| crystal | space group | theory | remark | result |
|---|---|---|---|---|
| Cs2YbBr4 | I4/mmm | DFT (r2SCAN) | - | cell volume (14 atoms) 569.3 Å³ |
| Li₂Mg₃BiSbTe | P3m1 | r2SCAN+rVV10 | - | cell volume (Z = 1) 216.8 Å³; volume per atom 27.10 Å³ |
| Zn2(CO3)S | P2 | r2SCAN+rVV10 | - | cell volume 847.7 Å³; number of atoms in the cell 70; volume per atom 12.11 Å³ |
| RePd₆Au₂ | C2/m | DFT (r2SCAN) | - | cell volume (Z = 2) 276.4 Å³ |
| Nb5Mn | Cmmm | MACE-MPA-0 (machine-learned potential) | - | cell volume (Z = 2) 205.0 Å³ |
| Sr2Cu | I4/mmm | DFT (LDA) | - | cell volume (6 atoms) 187.5 Å³; volume per atom 31.26 Å³ |
| Ca₄Se₃ | R-3m | PET-OMAD-S (machine-learned potential) | - | cell volume (hexagonal axes, 21 atoms) 589.4 Å³ |
| calciotantite (CaTa₄O₁₁) | - | HSE06+D3 | - | cell volume 402.9 Å³; number of atoms in the cell 32; volume per atom 12.59 Å³ |
| InAgO | F-43m | RPBE | - | cell volume (Z = 4) 216.2 Å³ |
| Fe₆CGe₂ | P-62m | hybrid DFT (HSE06) | doubtful: the cell isn't fully relaxed | cell volume (9 atoms) 111.3 Å³ |
| Sb2Te2S | P21/m | r2SCAN+rVV10 | - | cell volume 318.1 Å³; number of formula units Z 2 |
| CoIn | P6/mmm | DFT (r2SCAN) | - | cell volume (Z = 3) 106.4 Å³ |